First-principles data

| Crystal | Space group | System | Theory | Result |
|---|---|---|---|---|
| α-Hf2O(PO4)2 | C2/m | (10-1) surface, ending in HfO3 over O | DFT (r2SCAN) | Hf surface-atom displacement along the outward normal, referenced to the slab center -0.38 Å |
| LaZn2InAl | No. 119 | (001) facet, terminated by half a layer of La over Zn | DFT (r2SCAN) | La surface-atom displacement along the outward normal, referenced to the slab center -0.32 Å |
| molybdenum(VI) oxide-II | No. 11 | (001) facet, terminated by O over Mo | r2SCAN+rVV10 | O surface-atom displacement along the outward normal, referenced to the slab center 0.01 Å |
| Y4Se2S | R-3m | (0001) surface, ending in Y over Se | r2SCAN+rVV10 | Y surface-atom displacement along the outward normal, referenced to the slab center -0.11 Å |
| Ti4CrC5 | No. 166 | (10-11) facet, terminated by half a layer of C over Ti, C, Ti, C and Cr | DFT (r2SCAN) | C surface-atom displacement along the outward normal, referenced to the slab center -0.08 Å |
| Nb3As | No. 86 | (100) facet, terminated by Nb over As | DFT (r2SCAN) | Nb surface-atom displacement along the outward normal, referenced to the slab center -0.47 Å |
| NaCl-type dysprosium monoselenide | - | (110) facet, terminated by DySe over DySe | DFT (r2SCAN) | Dy surface-atom displacement along the outward normal, referenced to the slab center -0.23 Å; Se surface-atom displacement along the outward normal, referenced to the slab center 0.12 Å |
| LaAu2 | No. 191 | (0001) facet, terminated by half a layer of Au over La | DFT (r2SCAN) | Au surface-atom displacement along the outward normal, referenced to the slab center -0.28 Å |
| Y5Al4 | No. 12 | (001) facet, terminated by half a layer of Y over Al | DFT (r2SCAN) | Y surface-atom displacement along the outward normal, referenced to the slab center -0.10 Å |
| MnP-type MoAs | Pnma | (100) surface, ending in As over Mo | DFT (r2SCAN) | As surface-atom displacement along the outward normal, referenced to the slab center 0.05 Å |
| TeSe | No. 139 | (112) facet, terminated by TeSe over TeSe | r2SCAN+rVV10 | Te surface-atom displacement along the outward normal, referenced to the slab center 0.17 Å; Se surface-atom displacement along the outward normal, referenced to the slab center -0.13 Å |
| CaAs3 | No. 2 | (010) facet, terminated by Ca over 2 As | DFT (r2SCAN) | Ca surface-atom displacement along the outward normal, referenced to the slab center -0.60 Å |
| SrCuTeF | No. 129 | (101) facet, terminated by Sr over CuF | DFT (r2SCAN) | Sr surface-atom displacement along the outward normal, referenced to the slab center -0.34 Å |
| LaErS3 | No. 11 | (100) facet, terminated by S over Er (out of ErS), S (out of ErS) and LaS | DFT (r2SCAN) | S surface-atom displacement along the outward normal, referenced to the slab center -0.26 Å |
| NiAs-type titanium monoantimonide | - | (0001) facet, terminated by half a layer of Sb over Ti | DFT (r2SCAN) | Sb surface-atom displacement along the outward normal, referenced to the slab center 0.09 Å |
| Fe5B3 | No. 140 | (001) facet, terminated by half a layer of B over 2 Fe | DFT (r2SCAN) | B surface-atom displacement along the outward normal, referenced to the slab center -0.43 Å |